Mg8Cu2AlZn (space group P422) / SevenNet-l3i5 (machine-learned potential) / unit cell volume: 232.6 Å³ / number of formula units Z: 1
Ag₄AsI (space group I4/mmm) / revTPSS / unit cell volume: 268.6 Å³ / number of formula units Z: 2
Ag₂RbSe₂Tl (space group P-3m1) / hybrid DFT (HSE06) / unit cell volume (6 atoms): 171.0 Å³ / volume per atom: 28.50 Å³
Ga₂InN₄Y (space group I-4m2) / MACE-MPA-0 (machine-learned potential) / unit cell volume (Z = 2): 194.3 Å³